First-principles data

Formula; Symmetry; Case; Method; Remark; Result; observed
Sb2Te2S; R-3m; -; r²SCAN+rVV10; -; mean electron mass 0.12 m_e; -
Zn2MnO4; P4322; at 300 K; r²SCAN+U; -; "frequency below which heat is carried (50%) 57 cm-1; frequency below which heat is carried (90%) 94 cm-1"; -
TaTe4I; P-1; self-localized electron; r²SCAN+rVV10; no self-trapped carrier was found; trapping energy 0.00 eV; -
Pb2ScBiSn2O9; Cmmm; -; r2SCAN; -; volume 14 Å³/atom; -
BiTaO4; I41/a; -; HSE06; -; calculated band gap 4.6 eV; BiTaO4 (phase not stated): band gap = 2.6 eV
hexagonal Tm(0001)/rhombohedral AgScO2(01-12) interface; -; -; r²SCAN+rVV10; -; "shortest distance across 2.09 Å; interface dipole -0.582 eV"; -
Ca2CuZn2P3; P63/mmc; Cr on Zn's site; r²SCAN with HSE06 band edges; further charges may be stable; "transition level above valence band (0/-1) 0.13 eV; transition level below conduction band (0/-1) 0.75 eV"; -
CrPd5Te; P4/mmm; -; r2SCAN; not the ground state; "density of states within about 0.4 eV of the Fermi level 0.760 states/eV per atom; spin polarisation near the Fermi level 61.41 %; largest spin moment on one atom 3.683 μB"; -
SrY2Si3O10; P-1; Si vacancy, site 2i at 0.17 0.23 0.04, in the growth that favours it most; r²SCAN with HSE06 band edges; further charges may be stable; formation energy with Fermi level in mid gap 3.62 eV; -
Ba2Au3AlGe4; P-4m2; -; r2SCAN; -; "mean Bader basin volume (Ba) 25.1 Å³; mean Bader basin volume (Au) 25.4 Å³; mean Bader basin volume (Al) 13.0 Å³; mean Bader basin volume (Ge) 21.6 Å³"; -
Mn3F10; Cmmm; -; r²SCAN+U; the magnetic order is undecided; net moment 0.8 μB/atom; -
Nb2CN; P3m1; -; WC; -; density of states within about 0.4 eV of the Fermi level 0.378 states/eV per atom; -
CoPO3F·3H2O; P-1; (010) facet, terminated by H over H and F; r²SCAN+U+rVV10; -; outer atoms move out from slab middle (H) -0.14 Å; -
Pt2ZrAl; P63/mmc; (0001) facet, terminated by Pt over Al; r2SCAN; -; work function 4.5 eV; -
La5In; P-62m; -; r2SCAN; -; "mean Bader basin volume (La) 33.0 Å³; mean Bader basin volume (In) 39.0 Å³"; -
SrMnSn; P4/nmm; -; r2SCAN; -; "energy above hull 0.0 meV/atom; cohesive energy 3.30 eV/atom; density 5.15 g/cm³; formation energy with spin-orbit coupling -0.544 eV/atom"; -
NaBi3O4At2; Amm2; -; r2SCAN; -; "nearest neighbours (Bi–O) 2.24 Å; nearest neighbours (Na–O) 2.39 Å; nearest neighbours (Bi–At) 3.63 Å; nearest neighbours (Na–At) 3.63 Å"; -
La3Y2LuO9; P3m1; -2.25% biaxial strain in the (10-10) plane; r2SCAN; -; volume 15 Å³/atom; -
ScTiSbO6; P-31c; Ti antisite on the Sb site; r²SCAN with HSE06 band edges; -; emission width at 300 K (electron capture at charge 0) 0.68 eV; -
La2Ni4AlSi; P-3m1; -; r2SCAN; -; "mean Bader basin volume (La) 22.8 Å³; mean Bader basin volume (Ni) 17.5 Å³; mean Bader basin volume (Al) 9.7 Å³; mean Bader basin volume (Si) 18.3 Å³"; -
CaRhSi3; I4mm; -; r2SCAN; -; "colour CIELAB (L*) 78; colour CIELAB (a*) 8; colour CIELAB (b*) 4; colour CIELAB (C*) 9"; -
Cs2CeI4Br2; C2/m; -; r²SCAN+rVV10 shifted to the HSE06 gap; -; "refractive index at 589 nm (nearly perpendicular to the bc plane) 2.11; refractive index at 589 nm (at 4° from c) 2.34; refractive index at 589 nm (along b) 2.36"; -
Nb3SBr7; P3m1; sheet, 2 layers; HSE06+D3(BJ); doubtful; surface ionization energy 6.6 eV; -
Ti2PtAgAl2; P-6m2; -; r2SCAN; -; "resistivity times mean free path along worst axis 22.7 ×10⁻¹⁶ Ω m²; spin polarisation of current -42 %"; -